First-principles data

formula	space group	system	method	remark	result	experiment
triclinic As2CoF12	P-1, No. 2	-	r2SCAN+U+rVV10	-	gap slope with pressure -13.5 meV/GPa; calculated gap slope with log volume 0.37 eV; calculated least direct gap slope with log volume 0.36 eV; log moment slope with log volume -0.01; hydrostatic bulk modulus 27.3 GPa	-
Cu(111) deposited on BP(110) (zinc blende structure)	-	-	r2SCAN+rVV10 with HSE06 band edges	-	electron barrier 1.31 eV	-
Cd4Al6O12Se	I-43m	-	r2SCAN meta-GGA	-	bulk modulus 108 GPa	-
monoclinic CLa2O5	C2/c, No. 15	temperature: 300	Boltzmann equation in PET-MAD, on a structure that the potential relaxed and DFT didn't	-	mean lattice thermal conductivity at 300 K by the Boltzmann equation in a learned potential 2.20 W/(m K); lattice thermal conductivity in its best direction at 300 K by the Boltzmann equation in a learned potential 2.53 W/(m K); lattice thermal conductivity in its worst direction at 300 K by the Boltzmann equation in a learned potential 2.03 W/(m K); ratio of the best direction's lattice thermal conductivity to the worst's at 300 K by the Boltzmann equation in a learned potential 1.25; mean lattice thermal conductivity with one isotope of each element at 300 K by the Boltzmann equation in a learned potential 2.20 W/(m K); mean width of the phonons, as a share of their frequency, at 300 K by the Boltzmann equation in a learned potential 5.60 %	-
rhombohedral Cl6CsRe	R-3, No. 148	-	r2SCAN+rVV10	-	quadrupole coupling size (Re) 513 MHz; highest NQR line (Re) 154 MHz; field gradient Vzz (Cl) 14.0 ×10²¹ V/m²; field gradient's asymmetry (Cl) 0.19; quadrupole coupling size (Cl) 27.7 MHz; highest NQR line (Cl) 13.9 MHz	-
cotunnite (Cl2Pb)	Pnma, No. 62	-	r2SCAN+rVV10	-	elastic constant (C11) 48.2 GPa; elastic constant (C12) 28.5 GPa; elastic constant (C13) 18.9 GPa; elastic constant (C22) 51.4 GPa; elastic constant (C23) 26.6 GPa; elastic constant (C33) 53.8 GPa	-
orthorhombic GaSrZn	Imm2, No. 44	-	r2SCAN meta-GGA	-	reflectance (450 nm) 53 %; reflectance (550 nm) 60 %; reflectance (633 nm) 59 %; reflectance (650 nm) 58 %	-
monoclinic CuHLiO5S	P21/m, No. 11	-	r2SCAN meta-GGA	-	energy above hull 15 meV/atom; cohesive energy 4.23 eV/atom; density 3.05 g/cm³	-
monoclinic CaH2O2	C2/c, No. 15	-	r2SCAN meta-GGA	-	rms displacement along one axis at 0 K (Ca) 0.050 Å; rms displacement along one axis at 0 K (O) 0.066 Å; rms displacement along one axis at 0 K (H) 0.153 Å	-
hexagonal F6K3NO3Si	P63/mmc, No. 194	-	r2SCAN shifted to the HSE06 gap	-	refractive index at long wavelengths 1.46; electronic permittivity 2.12; refractive index at 589 nm 1.47; birefringence at long wavelengths 0.109; birefringence at 589 nm 0.117; Abbe number 69	-
Y2ZnGeO6	R3	-	DFT (PBEsol)	without LO-TO splitting	highest zone-center phonon frequency 660 cm⁻¹	-
hexagonal CuSiY	P63/mmc, No. 194	(11-20) slab, 8.2 Å slab	r2SCAN meta-GGA	-	density of states within about 0.2 eV of the Fermi level 0.413 states/eV per atom	-
LiFeO2	Pna21	-	HSE06 hybrid DFT	-	sizes of the largest moments within atomic spheres (Fe) 3.76 μB	LiFeO2 (tetragonal, I41/amd): ordered moment = 4.5 μB (for Fe, 77 K)
monoclinic Ag2BaF6Pd	C2/m, No. 12	native fluorine interstitial (F_i), in the growth regime where the defect forms most readily	r2SCAN with HSE06 band edges	further charges may be stable	formation energy with Fermi level at valence band top (charge 0) 0.19 eV; formation energy with Fermi level at valence band top (charge -1) 1.52 eV	-
CeRu4P12	Im-3	-	SCAN	-	calculated least direct gap 0.46 eV	band gap = 0.08 eV (filled skutterudite, NMR)
tetragonal BaO6Pb2Zr	P4mm, No. 99	-	r2SCAN meta-GGA	-	mean electron effective mass 0.22 electron masses	-